DFT results

KBS2O8 (P4/ncc), at 600 K by r2SCAN meta-GGA → phonon thermal conductivity in the a direction inside one 100 nm grain 0.71 W/m-K, lattice thermal conductivity κL of an individual 100 nm crystallite along the b axis 0.71 W/m-K
BaAu2GeS4 (C2221), at 600 K by r2SCAN meta-GGA → phonon thermal conductivity in the a direction inside one 100 nm grain 0.83 W/m-K, lattice thermal conductivity κL of an individual 100 nm crystallite along the b axis 0.30 W/m-K, c-axis lattice thermal conductivity of a single 100 nm grain 0.29 W/m-K
SrAg(SO4)2 (P-1), at 300 K by r2SCAN meta-GGA → phonon thermal conductivity in the a direction inside one 100 nm grain 1.7 W/m-K, lattice thermal conductivity κL of an individual 100 nm crystallite along the b axis 1.2 W/m-K, c-axis lattice thermal conductivity of a single 100 nm grain 1.2 W/m-K
LaMg3Sb3 (R-3), at 300 K by r2SCAN+rVV10 → phonon thermal conductivity in the a direction inside one 100 nm grain 1.8 W/m-K, lattice thermal conductivity κL of an individual 100 nm crystallite along the b axis 1.8 W/m-K, c-axis lattice thermal conductivity of a single 100 nm grain 2.3 W/m-K